compound	symmetry	theory	remark	result	measured
C14H9IN2	P-1	r²SCAN+rVV10	-	energy above the convex hull 298 meV atom⁻¹; cohesive energy Ec 5.28 eV/atom; ρ 1.91 g/cm³; heat of formation with spin-orbit effects included 0.102 eV/atom	-
Ga₂AmSe₄	Cccm, orthorhombic	r²SCAN+rVV10	One compound that might be among its lowest competing phases, Ga5Am9Se21 (structure by analogy, space group R3, with 70 atoms in its primitive cell), went uncalculated, so the energy above the hull may be too low	energy above the convex hull 17 meV atom⁻¹	-
CuMn₂Br₆	Ibam, orthorhombic	r²SCAN+U+rVV10	-	energy above the convex hull 106 meV atom⁻¹; ρ 4.05 g/cm³	-
Ba₆N₃HCl₂	P3̄m1, trigonal	r²SCAN+rVV10	-	energy above the convex hull 7 meV atom⁻¹; cohesive energy Ec 4.07 eV/atom; ρ 4.99 g/cm³	-
AuIn₂PuO₈	C2/m, monoclinic	r²SCAN+U	-	energy above the convex hull 125 meV atom⁻¹; ρ 8.23 g/cm³	-
Sr₂(PO₄)Cl	Pbcm, orthorhombic	r2SCAN	-	energy above the convex hull 0.0 meV atom⁻¹; cohesive energy Ec 5.59 eV/atom; ρ 3.80 g/cm³	-
ZrSeS	P21/m	r²SCAN+rVV10	-	energy above the convex hull 2 meV atom⁻¹; cohesive energy Ec 5.60 eV/atom; ρ 4.59 g/cm³	-
La₁₂SnGe₄S₂₈	P1, triclinic	r2SCAN	-	energy above the convex hull 0.0 meV atom⁻¹; cohesive energy Ec 5.17 eV/atom; ρ 4.49 g/cm³; heat of formation with spin-orbit effects included -1.868 eV/atom	-
Fr₂RbTlBr₆	Fm3̄m, cubic	r²SCAN+rVV10	-	energy above the convex hull 40 meV atom⁻¹; ρ 4.92 g/cm³; heat of formation with spin-orbit effects included -1.435 eV/atom	-
K₃La₂YS₆	C2/m, monoclinic	r²SCAN+rVV10	-	energy above the convex hull 7 meV atom⁻¹; cohesive energy Ec 5.03 eV/atom; ρ 3.39 g/cm³	-
Ba8Au2Ge	Cm	r2SCAN	-	energy above the convex hull 91 meV atom⁻¹; cohesive energy Ec 2.86 eV/atom; ρ 4.90 g/cm³; heat of formation with spin-orbit effects included -0.400 eV/atom	-
GdO₂	C2/m, monoclinic	r2SCAN	-	energy above the convex hull 0.0 meV atom⁻¹; cohesive energy Ec 6.36 eV/atom; ρ 7.79 g/cm³	-
Na₂CrCl₆	P2₁/c, monoclinic	r²SCAN+U	-	energy above the convex hull 76 meV atom⁻¹; ρ 2.48 g/cm³	-
Na₃In₂GaO₆	C2/m, monoclinic	r2SCAN	-	energy above the convex hull 24 meV atom⁻¹; cohesive energy Ec 4.24 eV/atom; ρ 5.51 g/cm³	-
CaLaON	Pmma, orthorhombic	r2SCAN	-	energy above the convex hull 129 meV atom⁻¹; cohesive energy Ec 5.66 eV/atom; ρ 4.53 g/cm³	-
SrPdF₄	I4/mcm, tetragonal	r2SCAN	-	energy above the convex hull 0.0 meV atom⁻¹; cohesive energy Ec 4.41 eV/atom; ρ 4.95 g/cm³	density = 5 g/cm³ (KBrF4 type, X-ray)